formula  symmetry  case  functional  remark  formation energy from the elements [eV per atom]
tetragonal LaMnSiN  P4/nmm, No. 129  ferromagnetic  RPA@PBEsol  doubtful: it includes the strain energy of another functional's geometry  -0.92
trigonal Ti$_4$Ta$_3$Hg$_2$B$_{12}$  P$\bar{3}$m1, No. 164  -  DFT (r2SCAN)  -  -0.83
triclinic C$_{20}$H$_{14}$CdN$_{16}$S$_2$  P$\bar{1}$, No. 2  -  r²SCAN+rVV10  -  0.08
Ba3CeNi2O8  P-3m1  -  r²SCAN+U  -  -2.39
monoclinic GdUIr$_2$  P2$_1$/m, No. 11  -  DFT (r2SCAN)  -  -0.80
HfTi5Fe6  Cmmm  -  DFT (r2SCAN)  -  -0.19
monoclinic ordered LaYTe$_{0.5}$Se$_{1.5}$At$_2$  Cm, No. 8  -  optB86b-vdW  doubtful: it includes the strain energy of another functional's geometry  -1.63
rhombohedral Ca$_2$SBr$_2$  R$\bar{3}$m, No. 166  -  r²SCAN+rVV10  -  -2.36
orthorhombic FeNiRh$_4$  Pmmm, No. 47  -  DFT (r2SCAN)  -  0.00
orthorhombic magnesium indate  Cmce, No. 64  -  AM05  doubtful: it includes the strain energy of another functional's geometry  -1.75
monoclinic CsThBS$_4$  P2$_1$/m, No. 11  -  r²SCAN+rVV10  -  -1.59
CoNi2Ge2  P21/m  -  DFT (r2SCAN)  -  -0.19
Pb0.5Sc0.5Se  Fm-3m  random alloy  r²SCAN+rVV10  The cell didn't keep the structure that is given, since its atoms moved up to 2.3 Å from their sites and it was strained by 11%, so its values are those of a distorted form  -1.22
MgRh2TiO6  R3  -  r²SCAN+U  -  -2.08
NiAgAl2  Fm-3m  -  DFT-PBEsol  -  -0.29
tetragonal Pd$_5$ZnP  P4/mmm, No. 123  -  PET-OMat-S (machine-learned potential)  -  -0.50
orthorhombic La$_3$Sb$_2$S  Fddd, No. 70  -  rev-vdW-DF2  -  -1.58
monoclinic As$_2$Se$_2$S  C2/m, No. 12  -  HSE06+D3  -  -0.11
tetragonal HfVGa  P4/nmm, No. 129  -  WC  doubtful: it includes the strain energy of another functional's geometry  -0.35
trigonal Mg$_3$RhPd$_2$  P$\bar{3}$m1, No. 164  -  DFT (r2SCAN)  -  -0.67
KCu2InF8  I422  -  r²SCAN+U  -  -2.39
tetragonal MgBeGeSiAs$_4$  I$\bar{4}$, No. 82  -  WC  doubtful: it includes the strain energy of another functional's geometry  -0.18
monoclinic La$_3$Au$_4$Si$_2$  C2/m, No. 12  -  DFT (r2SCAN)  -  -0.92
monoclinic RbMnCmWO$_6$  P2$_1$, No. 4  -  r²SCAN+U  -  -2.60